DFT results

rock salt lithium chloride was studied in LDA, where its volume of the conventional unit cell (Z = 4) equals 122.3 Å³. CoAg (P-6m2, #187) was studied in PBE, where its volume of the conventional unit cell equals 29.19 Å³ and its number of formula units Z equals 1. Within PBEsol, AlP (P42/mnm) is found to have a volume of the conventional unit cell of 171.3 Å³, a number of atoms in the cell of 8 and a volume per atom of 21.41 Å³. Mn2InSbO6 (R3, #146) was studied in r2SCAN+U, where its volume of the conventional unit cell (hexagonal axes, Z = 3) equals 362.4 Å³. Ti6TlSnC2 (Fm-3m, #225) was studied in vdW-DF-cx, where its volume of the conventional unit cell (40 atoms) equals 602.4 Å³. CsCl-type MnHg was studied in r2SCAN, where its volume of the conventional unit cell (Z = 1) equals 36.50 Å³. Within PBEsol, Sc8Te3Se5 (Imm2, #44) is found to have a volume of the conventional unit cell (32 atoms) of 688.8 Å³. Na4Y3CrS8 (R-3m, #166) was studied in r2SCAN, where its volume of the conventional unit cell (hexagonal axes) equals 1033 Å³, its number of atoms in the cell equals 48 and its volume per atom equals 21.53 Å³. thortveitite-type scandium pyrogermanate (C2/m, #12) was studied in rigid-ion Morse (force field), where its volume of the conventional unit cell equals 276.9 Å³ and its number of atoms in the cell equals 22. Na2TlBiBr6 (R3) was studied in r2SCAN, where its volume of the conventional unit cell (hexagonal axes) equals 1024 Å³, its number of atoms in the cell equals 30 and its volume per atom equals 34.12 Å³. rock salt lead selenide was studied in PBEsol, where its volume of the conventional unit cell (8 atoms) equals 227.3 Å³. AgMgPdSn (F-43m, #216) was studied in PBEsol, where its volume of the conventional unit cell (16 atoms) equals 279.9 Å³. Within r2SCAN+rVV10, beta-mercuric chromate is found to have a volume of the conventional unit cell of 349.4 Å³ and a number of formula units Z of 4. Within revPBE, nickel(II) sulfide (Fm-3m, #225) is found to have a volume of the conventional unit cell (Z = 4) of 107.3 Å³. Within r2SCAN, BaCoRhP2 (I-4m2, #119) is found to have a volume of the conventional unit cell (Z = 2) of 191.5 Å³ and a volume per atom of 19.15 Å³. orthorhombic barium germanate was studied in r2SCAN, where its volume of the conventional unit cell equals 341.5 Å³ and its number of atoms in the cell equals 20.